DFT results

RbCe2SbS8 (space group Cm)
functional: r²SCAN+rVV10
calculated band gap: 1.10 eV